Compound  Symmetry  System  Functional  Result
Ba3AgSbO6  R-3c  at 300 K  r²SCAN  cubic anharmonic force as a percentage of the harmonic force at classical thermal displacements 18; percent 4-phonon contribution to τ⁻¹ of heat-carrying phonons 18; tunnelling contribution as a percentage of thermal conductivity 17
β-SrCN2  -  temperature: 300 K  r²SCAN  cubic anharmonic force as a percentage of the harmonic force at classical thermal displacements 17
monoclinic Mn2Hf3S8  #12  temperature: 300 K  r²SCAN  cubic anharmonic force as a percentage of the harmonic force at classical thermal displacements 19; percent 4-phonon contribution to τ⁻¹ of heat-carrying phonons 6; tunnelling contribution as a percentage of thermal conductivity 6
Dy2OS2  P21/c  at 600 K  r²SCAN  cubic anharmonic force as a percentage of the harmonic force at classical thermal displacements 22; percent 4-phonon contribution to τ⁻¹ of heat-carrying phonons 8; tunnelling contribution as a percentage of thermal conductivity 16
NaAlO2  Pna21  at 600 K  r²SCAN  cubic anharmonic force as a percentage of the harmonic force at classical thermal displacements 23; percent 4-phonon contribution to τ⁻¹ of heat-carrying phonons 14; tunnelling contribution as a percentage of thermal conductivity 18
hexagonal K3ZrIr2O9  #194  temperature: 600 K  r²SCAN  cubic anharmonic force as a percentage of the harmonic force at classical thermal displacements 24; percent 4-phonon contribution to τ⁻¹ of heat-carrying phonons 13; tunnelling contribution as a percentage of thermal conductivity 21
monoclinic KV5S8  #8  temperature: 600 K  r²SCAN  cubic anharmonic force as a percentage of the harmonic force at classical thermal displacements 24; percent 4-phonon contribution to τ⁻¹ of heat-carrying phonons 18; tunnelling contribution as a percentage of thermal conductivity 14
Au2InSbSe4  P1  at 300 K  r2SCAN+rVV10  cubic anharmonic force as a percentage of the harmonic force at classical thermal displacements 22; percent 4-phonon contribution to τ⁻¹ of heat-carrying phonons 15; tunnelling contribution as a percentage of thermal conductivity 23
CaNi3(CO3)4  R32  at 600 K  r2SCAN+U  cubic anharmonic force as a percentage of the harmonic force at classical thermal displacements 18
rhombohedral CaLa2ZrO6  #146  temperature: 600 K  r²SCAN  cubic anharmonic force as a percentage of the harmonic force at classical thermal displacements 21; percent 4-phonon contribution to τ⁻¹ of heat-carrying phonons 8; tunnelling contribution as a percentage of thermal conductivity 21
CaGa2O4  Fd-3m  at 300 K  r²SCAN  cubic anharmonic force as a percentage of the harmonic force at classical thermal displacements 15; percent 4-phonon contribution to τ⁻¹ of heat-carrying phonons 4; tunnelling contribution as a percentage of thermal conductivity 14
monoclinic Ni3PdSi4  #11  temperature: 600 K  r²SCAN  cubic anharmonic force as a percentage of the harmonic force at classical thermal displacements 26; percent 4-phonon contribution to τ⁻¹ of heat-carrying phonons 6; tunnelling contribution as a percentage of thermal conductivity 11
NaCl-type BaS  -  temperature: 300 K  r2SCAN+rVV10  cubic anharmonic force as a percentage of the harmonic force at classical thermal displacements 18; percent 4-phonon contribution to τ⁻¹ of heat-carrying phonons 11; tunnelling contribution as a percentage of thermal conductivity 1
orthorhombic Ga5P3Se3  #25  temperature: 300 K  r²SCAN  cubic anharmonic force as a percentage of the harmonic force at classical thermal displacements 16; percent 4-phonon contribution to τ⁻¹ of heat-carrying phonons 14; tunnelling contribution as a percentage of thermal conductivity 1
Ca2LaTaN4  Pmn21  at 300 K  r²SCAN  cubic anharmonic force as a percentage of the harmonic force at classical thermal displacements 15; percent 4-phonon contribution to τ⁻¹ of heat-carrying phonons 4; tunnelling contribution as a percentage of thermal conductivity 2
cubic Ba3Zn5In2O11  #216  temperature: 600 K  r²SCAN  cubic anharmonic force as a percentage of the harmonic force at classical thermal displacements 29; percent 4-phonon contribution to τ⁻¹ of heat-carrying phonons 10; tunnelling contribution as a percentage of thermal conductivity 35